1. hexagonal Y2Zn6Ge3 (yttrium zinc germanide) (space group P-62m, #189): r2SCAN DOS(E_F) 0.15 per eV per atom
2. cubic Hf-Ti-Ru-Rh compound HfTiRuRh (space group F-43m, #216): r2SCAN DOS(E_F) 0.85 per eV per atom
3. rhombohedral NaV3Br8 (sodium vanadium bromide) (space group R-3m, #166): r²SCAN+U+rVV10 DOS(E_F) 0.34 per eV per atom
4. monoclinic FeCoGeSi (space group P21, #4): r2SCAN DOS(E_F) 0.30 per eV per atom
5. La6Pt5Au (space group C2/m): r2SCAN DOS(E_F) 0.51 per eV per atom
6. orthorhombic Zr-Co-Ir compound Zr2Co2Ir (space group Immm, #71): r2SCAN DOS(E_F) 0.76 per eV per atom
7. NdIrGe (space group Pnma): r2SCAN DOS(E_F) 0.56 per eV per atom
8. Ca2RhAu3Ge4 (space group P-4m2): r2SCAN DOS(E_F) 0.51 per eV per atom
9. trigonal Pd-Pt-Cu compound Pd4Pt7Cu (space group P-3m1, #164): r2SCAN DOS(E_F) 1.59 per eV per atom
10. tetragonal Ni-Pt-Au compound Ni3Pt2Au (space group P4/mmm, #123): r2SCAN DOS(E_F) 1.06 per eV per atom
11. tetragonal Sr-Cu-Sn compound SrCu9Sn4 (space group I4/mcm, #140): r2SCAN DOS(E_F) 0.18 per eV per atom
12. monoclinic ZrTaTe4 (zirconium tantalum telluride) (space group C2/m, #12): r²SCAN+rVV10 DOS(E_F) 0.46 per eV per atom
13. La3Y2Ge3 (space group P63/mcm): r2SCAN DOS(E_F) 0.60 per eV per atom
14. monoclinic Ce-Cu-Cd compound Ce2Cu2Cd (space group C2/m, #12): r2SCAN DOS(E_F) 0.93 per eV per atom
15. hexagonal Y-Ir compound YIr2 (space group P63/mmc, #194): r2SCAN DOS(E_F) 0.23 per eV per atom
16. rhombohedral Sr3AgPtO6 (strontium silver platinum oxide) (space group R-3c, #167): r2SCAN DOS(E_F) 0.34 per eV per atom
17. monoclinic Mg-Zn-Bi compound Mg3ZnBi (space group P21/m, #11): r2SCAN DOS(E_F) 0.27 per eV per atom
18. monoclinic Ca-Au-Al compound Ca3Au2Al4 (space group C2/m, #12): r2SCAN DOS(E_F) 0.49 per eV per atom
19. Ir2MnGa (space group Fm-3m): r2SCAN DOS(E_F) 0.43 per eV per atom
20. monoclinic La-Ag-Al compound LaAgAl (space group C2/m, #12): r2SCAN DOS(E_F) 0.66 per eV per atom
21. orthorhombic Dy-Ga compound DyGa (space group Cmcm, #63): r2SCAN DOS(E_F) 0.55 per eV per atom
22. trigonal Ni4Pd2O9 (nickel palladium oxide) (space group P-3c1, #165): r²SCAN+U DOS(E_F) 0.24 per eV per atom
23. TiV2W (space group P4/mmm): r2SCAN DOS(E_F) 0.84 per eV per atom
24. LaHfCuAs3 (space group P21/m): r2SCAN DOS(E_F) 0.38 per eV per atom
25. La3Ga2Ge3 (space group Cmcm): r2SCAN DOS(E_F) 0.31 per eV per atom
26. rhombohedral YGaTe2 (yttrium gallium telluride) (space group R-3m, #166): r²SCAN+rVV10 DOS(E_F) 0.014 per eV per atom
27. orthorhombic Ba-Ag-In compound Ba3Ag3In (space group Cmcm, #63): r2SCAN DOS(E_F) 0.70 per eV per atom
28. orthorhombic Rh-Au-Sn compound RhAuSn4 (space group Pbam, #55): r2SCAN DOS(E_F) 0.32 per eV per atom
29. Ca2Si (space group P63/mmc): r2SCAN DOS(E_F) 0.064 per eV per atom
30. monoclinic Mg-Pd-Pt compound Mg3Pd2Pt2 (space group C2/m, #12): r2SCAN DOS(E_F) 0.37 per eV per atom
31. rhombohedral YSc2S2 (yttrium scandium sulfide) (space group R-3m, #166): r2SCAN DOS(E_F) 0.78 per eV per atom
32. CoRuP (space group F-43m): r2SCAN DOS(E_F) 1.07 per eV per atom